Simulation summary

Q: What does r2SCAN give for the (011) surface of MoRu6Al5 (Immm) (ending in Ru over Al, Ru, Al, Ru and Mo)?
A: The work function is 4.11 eV.

Q: What does r2SCAN give for Os2RuHf3 (Cmcm, #63)?
A: The net magnetic moment is 0.00 μB/atom.

Q: What does r2SCAN give for Ga2PbO4 (Ama2, #40)?
A: The calculated non-polar reference's band gap is 3.53 eV.

Q: What does PET-MAD-S 1.6 (machine-learned potential) give for Ag3AuZn (Cm, #8) (Cm ordering, 56% unlike pairs)?
A: The energy relative to the Cm order with 100% unlike pairs is 11.12 meV/atom.

Q: What does r2SCAN give for AgSbTeO6 (P-31c, #163)?
A: The rms displacement along one axis at 298 K (Ag) is 0.124 Å, the rms displacement along one axis at 298 K (Sb) is 0.082 Å, the rms displacement along one axis at 298 K (Te) is 0.080 Å and the rms displacement along one axis at 298 K (O) is 0.098 Å.

Q: What does r2SCAN give for Y3RhSn3Ge2 (P-62m)?
A: The field gradient Vzz (Ge) is -13.2 ×10²¹ V/m², the field gradient's asymmetry (Ge) is 0.00, the quadrupole coupling size (Ge) is 62.4 MHz and the highest NQR line (Ge) is 10.4 MHz.

Q: What does r2SCAN+rVV10 give for Fm-3m Al(111) on Fd-3m Bi2Ru2O7(111), fit 3?
A: The shortest distance across is 1.79 Å.

Task: estimate the r2SCAN+SOC result for holes in Zn2YLaAs2O2 (P4mm, #99) (remark: The undoped crystal's own electrons and holes change the coefficient by 10 μV/K or more up to 10¹⁸ per cm³ at 900 K, and the second set's often at heavier doping and lower temperature too. Those values hang on the gap, and on giving electrons and holes the same relaxation time. r2SCAN usually makes a gap too narrow. HSE06 gives these bands a gap of 1.49 eV).
Answer: Seebeck coefficient at 300 K (doping 1e+18 per cm³) 466 μV/K, Seebeck coefficient at 300 K (doping 1e+19 per cm³) 281 μV/K, Seebeck coefficient at 300 K (doping 1e+20 per cm³) 149 μV/K and Seebeck coefficient at 300 K (doping 1e+21 per cm³) 49 μV/K